DFT results

r2SCAN+U shifted to the HSE06 gap gives the cesium lithium cerium iodide Cs2LiCeI6 (No. 225) a photon energy at which the direct absorption coefficient reaches 10 μm⁻¹ of 5.81 eV, an α_direct at λ = 589 nm of 0.00 per μm and a photovoltaic efficiency limit of a 0.5 μm film from direct optical transitions of 0.0 %.

r2SCAN shifted to the HSE06 gap predicts that the rubidium calcium cadmium fluoride Rb4CaCd3F12 (No. 229) has a photon energy at which the direct absorption coefficient reaches 10 μm⁻¹ of 7.62 eV, an α_direct at λ = 589 nm of 0.00 per μm and a photovoltaic efficiency limit of a 0.5 μm film from direct optical transitions of 0.0 %.

r2SCAN+rVV10 shifted to the HSE06 gap predicts that the thallium actinium neptunium sulfide Tl3Ac2NpS6 (No. 12) has a photon energy at which the direct absorption coefficient reaches 10 μm⁻¹ of 2.72 eV and an α_direct at λ = 589 nm of 0.00 per μm.

r2SCAN shifted to the HSE06 gap predicts that the zinc scandium oxide ZnSc2O4 (No. 227) has a photon energy at which the direct absorption coefficient reaches 10 μm⁻¹ of 6.28 eV, an α_direct at λ = 589 nm of 0.00 per μm and a photovoltaic efficiency limit of a 0.5 μm film from direct optical transitions of 0.0 %.